When GaIr2LaCa (Imm2, No. 44) is calculated with r²SCAN, the imaginary part of the interband dielectric function at 0.5 eV is 26, the imaginary part of the interband dielectric function at 0.75 eV is 37, the imaginary part of the interband dielectric function at 1 eV is 30, the imaginary part of the interband dielectric function at 1.25 eV is 27, the imaginary part of the interband dielectric function at 1.5 eV is 24 and the imaginary part of the interband dielectric function at 2 eV is 14.
We ran r2SCAN+rVV10 on NiTa4S8 (P-3m1) and found that its total magnetic moment per atom is 0.00 μB/atom.
When SnHf4GeN2 (P-6m2, No. 187) is calculated with r²SCAN, the 5d-projected local density of states at the Fermi level per eV per hafnium atom is 0.52, the 5s-projected local density of states at the Fermi level per eV per tin atom is 0.036, the 5p-projected local density of states at the Fermi level per eV per tin atom is 0.19, the 4s-projected local density of states at the Fermi level per eV per germanium atom is 0.024, the 4p-projected local density of states at the Fermi level per eV per germanium atom is 0.27 and the 2p-projected local density of states at the Fermi level per eV per nitrogen atom is 0.083.
We ran r2SCAN+rVV10 on Sr4SeS3 (C2/m, No. 12) and found that its shear modulus G is 34.6 GPa, its Young modulus is 85.0 GPa, its Poisson's coefficient ν is 0.23, its density is 3.90 g/cm3, its inverse volume compressibility is 52.2 GPa and its universal elastic anisotropy (AU) is 0.58.
When Sn-119 Mossbauer data on SnAgSbTe3 (P21/m, No. 11) is calculated with r2SCAN+rVV10, the Sn isomer shift δ (vs. CaSnO3 or SnO2) is 3.53 mm/s, the Sn quadrupole splitting is -0.53 mm/s, the tin electric field gradient (Vzz) is 6.31 ×10²¹ V/m² and the electric field gradient asymmetry η at the tin nucleus is 0.23.
When ZnZr12Mg3 (P4/mmm, No. 123) is calculated with r²SCAN (remark: metallic, and in good metals electrons carry most of the heat), the Wiedemann–Franz electronic thermal conductivity at room temperature is 6.5 W/(m K), the B/G is 1.93, the longitudinal elastic wave velocity (vl) is 4.92 km s⁻¹, the transverse sound velocity is 2.72 km s⁻¹, the mean sound velocity vm is 3.03 km s⁻¹, the θD is 322 K and the κ_min is 0.73 W/(m K).
When C20H36Cl2CuN12O8 (P-1) is calculated with r2SCAN+rVV10, the 3d orbital population per Cu atom (occupied states) is 9.3, the VBM-referenced center of mass of the occupied Cu 3d partial DOS is -2.27 eV, the 2p orbital population per C atom (occupied states) is 2.7, the VBM-referenced center of mass of the occupied C 2p partial DOS is -6.15 eV, the 2p orbital population per O atom (occupied states) is 4.6 and the VBM-referenced center of mass of the occupied O 2p partial DOS is -4.51 eV.
We ran r²SCAN on Nb5SrO13 (Pbcm, No. 57) and found that its E_f is -2.97 eV atom⁻¹.